Ge2O8SiZr (space group No. 111)
functional: MACE-MPA-0 (machine-learned potential)
unit cell volume (12 atoms): 124.4 Å³